DFT results

With r2SCAN meta-GGA, we obtain for AgAu (space group Pmmn) an Im ε_inter at ħω = 0.5 eV of 11, an Im ε_inter at ħω = 0.75 eV of 33, an Im ε_inter at ħω = 1 eV of 16, an Im ε_inter at ħω = 1.25 eV of 6.8, an Im ε_inter at ħω = 1.5 eV of 4.5 and an Im ε_inter at ħω = 2 eV of 2.8.

Calculations on a Ga0.375Al0.625N/AlN heterostructure, (0001) orientation, at the in-plane lattice constant of Ga0.375Al0.625N with HSE06 + SOC yield a conduction band discontinuity ΔE_c (positive if higher in the second layer) of 0.625 eV, a calculated bandgap of the first layer of 4.61 eV and a calculated bandgap of the second layer of 5.43 eV.

With r2SCAN meta-GGA, we obtain for a (10-10)-oriented surface of Ba3Ta6Si4O26 (space group P-62m) (outermost layer 2 O, subsurface Ba, from the bulk band edges) a VBM depth below vacuum of 7.70 eV.

With r2SCAN meta-GGA, we obtain for Mg6NiAg2 (space group P-62m) a B_0 of 59 GPa.

With r2SCAN meta-GGA, we obtain for W2Cr3Fe (space group R-3m) an unscreened Drude ħω_p of 3.59 eV, a minimum unscreened ħω_p over polarizations of 2.92 eV, a percentage of solar radiation absorbed by an opaque slab of 38 %, a visible light transmission (VLT) through a 10 nm film of 12 %, a hyperbolic bandwidth of 0.00 eV and a mean imaginary dielectric constant ε₂ due to interband transitions at wavelengths of 800 to 2500 nm of 51.

With HISS, we obtain for MgZn3O2S2 (space group Pmm2) a V/N of 13.4 Å^3/atom.

Calculations on a nickel dopant on a gallium site (NiGa) in monoclinic Ga2O3 (Wyckoff site 4i, x = 0.34, y = 0, z = 0.19) with HSE06 hybrid DFT yield a no-phonon line energy for electron trapping by the defect in charge state 0 of 2.49 eV, a Franck-Condon shift d_FC for capture of an electron by a center of charge 0 of 1.10 eV, a mean phonon energy of the q → q − 1 electron-capture transition with q = 0 of 77 meV, a S (Huang–Rhys, lower bound) for e⁻ capture at q = 0 of 14.3, a classical barrier height E_b for radiationless electron capture at defect charge 0 of 0.44 eV and a luminescence peak if a centre of charge 0 captures an electron radiatively of 1.39 eV.

With r2SCAN meta-GGA, we obtain for Ce2Ni2Zn (space group Immm) a Ce 5d orbital occupancy per atom of 2.8, a normalized first moment of the occupied Ce 5d projected density of states about E_F of -2.16 eV, a Ce 4f orbital occupancy per atom of 1.1, a normalized first moment of the occupied Ce 4f projected density of states about E_F of -0.61 eV, a Ni 3d orbital occupancy per atom of 8.8 and a normalized first moment of the occupied Ni 3d projected density of states about E_F of -2.13 eV.